DFT results

TlAsO3 in R-3 | r2SCAN+rVV10 | conventional cell volume (hexagonal axes): 466.8 Å³ | number of atoms in the cell: 30
monoclinic Tl$_2$HSeBr in P2$_1$/m | r2SCAN | conventional cell volume: 283.7 Å³ | number of atoms in the cell: 10 | volume per atom: 28.37 Å³
triclinic C$_8$H$_6$N$_2$O$_2$Te$_4$ in P-1 | HSE06+D3(BJ) | conventional cell volume: 305.4 Å³ | number of atoms in the cell: 22
Ag3Bi2SbS6 in P-3m1 | SevenNet-0 (machine-learned potential) | conventional cell volume (12 atoms): 267.7 Å³ | volume per atom: 22.31 Å³
LiMgLa2Rh2Si4 in C222 | HSE03 | conventional cell volume (20 atoms): 364.4 Å³
tetragonal NiEuGe$_3$ in I4mm | PBEsol | conventional cell volume: 178.5 Å³ | number of atoms in the cell: 10
hexagonal lithium cadmium borate in P-6 | r2SCAN | conventional cell volume: 194.8 Å³ | number of atoms in the cell: 18
MnPt in P4/mmm | PBEsol (remark: doubtful: the run may have ended in a false, metastable or unconverged electronic or spin state) | conventional cell volume: 27.79 Å³ | number of formula units Z: 1 | volume per atom: 13.90 Å³
tetragonal Al$_2$CdTe$_4$ in I-42m | r2SCAN+rVV10 | conventional cell volume: 448.0 Å³ | number of formula units Z: 2
Cs2NbSbO6 in C2/m | r2SCAN | conventional cell volume (40 atoms): 711.6 Å³
ordered Hf$_{0.5}$Zr$_{0.5}$O$_2$ in I4$_1$/a | PET-OMat-S (machine-learned potential) | conventional cell volume (24 atoms): 273.6 Å³ | volume per atom: 11.40 Å³
tetragonal SnCuNb$_2$ in P4/mmm | r2SCAN | conventional cell volume: 68.60 Å³ | number of atoms in the cell: 4
CsSm2CuSe4 in Cmcm | r2SCAN | conventional cell volume (Z = 4): 909.4 Å³
monoclinic Ga$_3$Ni$_7$ in C2/m | MACE-MPA-0 (machine-learned potential) | conventional cell volume: 233.0 Å³ | number of atoms in the cell: 20 | volume per atom: 11.65 Å³
triclinic Fe$_4$NiLi$_3$O$_8$ in P1 | r2SCAN+U | conventional cell volume (32 atoms): 289.6 Å³
hexagonal GaInHf$_4$N$_2$ in P-6m2 | PBEsol | conventional cell volume: 126.1 Å³ | number of formula units Z: 1
monoclinic Pb$_3$GeSi$_8$ in Cm | PBEsol | conventional cell volume: 585.1 Å³ | number of atoms in the cell: 24
rhombohedral FeRuBi$_2$O$_6$ in R3 | r2SCAN | conventional cell volume (hexagonal axes): 375.9 Å³ | number of formula units Z: 3
triclinic V$_2$OF$_5$ in P1 | r2SCAN+U | conventional cell volume (Z = 4): 401.9 Å³ | volume per atom: 12.56 Å³
PtTe2 in P-3m1 | vdW-DF-cx | conventional cell volume: 73.44 Å³ | number of atoms in the cell: 3 | volume per atom: 24.48 Å³
monoclinic Zn$_2$Pt$_4$Y$_3$Ca in C2 | GAM | conventional cell volume (Z = 2): 434.2 Å³
cubic AuW$_3$ in Pm-3n | PBEsol | conventional cell volume (8 atoms): 126.6 Å³
wurtzite AlSb in P63mc | r2SCAN+rVV10 | conventional cell volume: 116.7 Å³ | number of atoms in the cell: 4
zinc-blende ZnS in F-43m | Stillinger-Weber (force field) | conventional cell volume: 158.0 Å³ | number of atoms in the cell: 8 | volume per atom: 19.75 Å³